At the rVV10 level, pyrite-type RuS2 (Pa-3) shows a unit cell volume of 187.0 Å³, a number of formula units Z of 4 and a volume per atom of 15.58 Å³.